First-principles data

crystal & space group & theory & remark & result \\
\hline
MnPtFe6 & P-6m2 & rev-vdW-DF2 & another spin order may be lower & net magnetic moment 19.78 μB/formula unit \\
Mn$_{2}$Ti$_{2}$CaO$_{9}$ & Pmmn, #59 & r²SCAN & another spin order may be lower & magnetic moment 6.01 μB/formula unit \\
NiRhCu & P21/m & r²SCAN & - & net moment per formula unit 1.34 μB \\
Fe2Ga3 & P-3m1 & r²SCAN & the magnetic order is undecided & M$_{tot}$ per f.u. 0.00 μ_B \\
Ni$_{2}$PtCoMo$_{4}$ & P4/mmm, #123 & WC & another spin order may be lower & magnetic moment 1.07 μB/formula unit \\
Ba3Sm4O9 & R3 & r²SCANh & 4f moments left out & net moment 0.00 μB/formula unit \\
Pb$_{2}$HgLi & Pmmm, #47 & r²SCAN & - & total magnetic moment per formula unit 0.00 μB \\
IrFeRbAs$_{2}$ & I$\bar{4}$m2, #119 & HSE & other calculations of this phase find no net moment & magnetic moment per formula unit 2.62 μB \\
LiCrPb6S2 & P3m1 & GGA-PBEsol & - & total magnetic moment 0.00 μB per formula unit \\
Sc$_{4}$Ca$_{2}$O$_{7}$ & P$\bar{1}$, #2 & r²SCAN & - & total spin moment 0.00 μB/formula unit \\
Ni$_{12}$VSi$_{3}$ & P4/mmm, #123 & r²SCAN & - & magnetic moment 0.09 μB per formula unit \\
(C$_{3}$H$_{7}$N)(C$_{2}$N$_{2}$S$_{4}$) & P1, #1 & r²SCAN+D4 & - & net moment per formula unit 0.00 μB \\
inverse spinel nickel ferrite & P4$_{1}$22, #91 & HSE & - & total magnetic moment per formula unit 2.00 μB \\
Mn$_{3}$Na$_{4}$As$_{2}$Se$_{2}$ & Cmm2, #35 & r²SCAN & the magnetic order is undecided & total magnetic moment 5.00 μB per formula unit \\
NiZr$_{2}$As & P2$_{1}$/m, #11 & r²SCAN & - & magnetic moment per formula unit 0.00 μB \\
NiCoMnV & Pmmm, #47 & r²SCAN & doubtful: it relaxed to a cell whose proportions differ from the given one's by over 8%; another spin order may be lower & magnetic moment 2.80 μB per formula unit \\
barium calcium tungstate & I4/m, #87 & r²SCANh & - & net moment per formula unit 0.00 μB \\
NeLiBr & P6$_{3}$mc, #186 & r²SCAN+D4 & - & magnetic moment 0.00 μB/formula unit \\
TaCsN$_{2}$ & I$\bar{4}$2d, #122 & GGA-PBE & - & magnetic moment 0.00 μB per formula unit \\
AlNiCoRu & F$\bar{4}$3m, #216 & GGA-PBEsol & another spin order may be lower & net moment 1.97 μB/formula unit \\
GST & P3m1, #156 & r²SCAN & - & total spin moment 0.00 μB per formula unit \\
CuMnIr2Mg8 & No. 89 & LDA+SOC & not the ground state & total magnetic moment per formula unit 4.14 μB \\
Al$_{2}$In$_{3}$Ba$_{3}$ & Cmcm, #63 & r²SCAN & - & total moment μ$_{tot}$ 0.00 μB per formula unit \\
CrSnAgSe$_{3}$ & Cmcm, #63 & r²SCAN & other calculations of this phase find no net moment & total spin moment 3.00 μB per formula unit \\